Within PBEsol, Sc4Bi3Te (Cmmm) is found to have a net magnetisation per formula unit of 0.00 μ_B.

AlFeMn2O6 (R3) was studied in r²SCAN+U (remark: the magnetic order is undecided), where its net magnetic moment equals 0.00 μB per formula unit.

ZrPu3Ca4N8 (R-3m) was studied in r2SCAN, where its net magnetisation per formula unit equals 12.0 μ_B.

BaPtSi (P63/mmc) was studied in r2SCAN, where its magnetic moment equals 0.00 μB per formula unit.

Within r2SCAN, ULiAsN (P4/nmm) is found to have a net moment of 1.0 μB/formula unit.

Within r²SCAN+rVV10, Al5Ga3Sb8 (P-4) is found to have a total magnetic moment per formula unit of 0.00 μB.

Within r2SCAN, Fe7Si (Fm-3m) is found to have a magnetic moment per formula unit of 18.65 μB.

CdSmCsTe3 (Cmcm) was studied in r2SCAN (remark: 4f moments left out), where its magnetic moment equals 0.00 μB per formula unit.

Within r²SCAN+rVV10, CuBa (P6_3/mmc) is found to have a magnetic moment of 0.00 μB per formula unit.

NaH (P6_3/mmc) was studied in r2SCAN, where its magnetic moment equals 0.00 μB/formula unit.

CdHgSb2 (P2_12_12_1) was studied in r2SCAN, where its net magnetisation per formula unit equals 0.00 μ_B.

Within r2SCAN, Pd5Sr7 (C2/m) is found to have a magnetic moment of 0.00 μB per formula unit.